We ran HSE06 fit to orders on CrTeI [P21/m] (transition: Néel) and found that its Néel temperature in the mean-field approximation from a fit to HSE06 energies of magnetic configurations is 538 K, its Weiss temperature θ from exchange constants fitted to HSE06 spin-configuration energies is 505 K, its width of the magnon spectrum from mapping HSE06 energies of magnetic orders onto a spin model is 145 meV and its magnon velocity from HSE06 energy mapping is 5.2 km/s.